Simulation summary

compound; symmetry; method; resistivity at 300 K of a square wire 8 nm wide in r2SCAN [μΩ cm]
K2Ti5C3O4; R-3m; DFT (r2SCAN); 28.6